Simulation summary

Zr2AlN (R-3m) | PET-OMAD-S (machine-learned potential) | unit cell volume (hexagonal axes) 193.0 Å³ | number of atoms in the cell 12